First-principles data

Compound & Space group & Theory & Result \\
\hline
Ti4AlC2S & P-6m2 & DFT (LDA) & conventional cell volume 101.1 Å³; number of formula units Z 1 \\
MgZnTe2 & Pna21 & DFT-HSE06 & unit cell volume (16 atoms) 501.9 Å³ \\
ordered Na1.5Li0.5ZrS3 & #12 & DFT-r2SCAN & volume of the conventional unit cell (24 atoms) 487.0 Å³ \\
CoRh4Si2 & #166 & DFT-r2SCAN & cell volume (hexagonal axes) 283.9 Å³; number of formula units Z 3; volume per atom 13.52 Å³ \\
Rb2InNiF6 & #225 & PBE+U & unit cell volume 663.6 Å³; number of atoms in the cell 40 \\
sphalerite (ZnS) & - & DFT-PBEsol & unit cell volume 153.9 Å³; number of formula units Z 4 \\
MnFeCo2Ni8 & Fmm2 & BEEF-vdW & cell volume V 542.3 Å³; number of atoms in the cell 48 \\
BeAlGaTe3Se & #1 & DFT-r2SCAN & volume of the unit cell (Z = 1) 191.7 Å³ \\
Ba3Hf3As5P & Cm & r²SCAN+rVV10 & unit cell volume 621.9 Å³; number of atoms in the cell 24 \\
PtAl3 & #223 & DFT-PBE & cell volume (8 atoms) 123.8 Å³; volume per atom 15.47 Å³ \\
Li3Pb & #225 & r²SCAN+D3(BJ) & unit cell volume 286.1 Å³; number of atoms in the cell 16; volume per atom 17.88 Å³ \\
Ni3Al & #225 & DFT-r2SCAN & unit cell volume (16 atoms) 176.0 Å³; volume per atom 11.00 Å³ \\
SrHgPaBr6 & #163 & r²SCAN+rVV10 & cell volume 727.9 Å³; number of formula units Z 2 \\
BaPbCr2O5 & #123 & r²SCAN+U & cell volume (Z = 2) 247.1 Å³; volume per atom 13.73 Å³ \\
Fr2Se3 & #36 & r²SCAN+rVV10 & unit cell volume 775.2 Å³; number of atoms in the cell 20 \\
ordered Zr0.5Ti0.5Te2 & #10 & rev-vdW-DF2 & unit-cell volume (6 atoms) 169.1 Å³; volume per atom 28.18 Å³ \\
PNH4 & P41 & r²SCAN+D4 & unit cell volume 280.1 Å³; number of atoms in the cell 24 \\
VGe2 & P6222 & MACE-MPA-0 (machine-learned potential) & conventional cell volume 131.8 Å³; number of atoms in the cell 9 \\
BaNi5Si3 & #63 & DFT-r2SCAN & unit cell volume (36 atoms) 525.2 Å³ \\
Ba5CaO6 & #12 & DFT-PBEsol & conventional cell volume (Z = 2) 466.3 Å³; volume per atom 19.43 Å³ \\
LaAgIn & P-62m & DFT-r2SCAN & unit cell volume 233.1 Å³; number of formula units Z 3; volume per atom 25.90 Å³ \\
Li2MnCoAs2 & #115 & MACE-MPA-0 (machine-learned potential) & conventional cell volume (Z = 1) 90.22 Å³; volume per atom 15.04 Å³ \\
Sr2NiZn2As3 & #194 & DFT-r2SCAN & unit-cell volume (Z = 2) 351.8 Å³; volume per atom 21.99 Å³ \\
calcite-type InBO3 & R-3c & r²SCAN+rVV10 & cell volume V (hexagonal axes, 30 atoms) 312.0 Å³ \\
Sc3ReOs2Ge2B & Amm2 & DFT-r2SCAN & volume of the unit cell 269.5 Å³; number of atoms in the cell 18 \\
zinc-blende Si0.5Ge0.5 & - & GFN1-xTB (tight binding) & volume of the unit cell (8 atoms) 185.1 Å³ \\
CaIrO3 & R-3 & DFT-r2SCAN & volume of the unit cell (hexagonal axes, Z = 6) 378.9 Å³; volume per atom 12.63 Å³ \\
CaCu2O4 & #57 & DFT-HSE06 & volume of the conventional unit cell (Z = 4) 323.1 Å³; volume per atom 11.54 Å³ \\
TaV2Mo2Si10 & #139 & DFT-r2SCAN & unit-cell volume (30 atoms) 398.7 Å³; volume per atom 13.29 Å³ \\
SnSi5C6 & #146 & PET-OMAD-S (machine-learned potential) & volume of the conventional unit cell (hexagonal axes, Z = 3) 402.0 Å³ \\
SrPtCd & #62 & DFT-PBE & cell volume (12 atoms) 298.7 Å³; volume per atom 24.89 Å³ \\
Li2Ag & #191 & DFT-r2SCAN & volume of the conventional unit cell 48.42 Å³; number of atoms in the cell 3 \\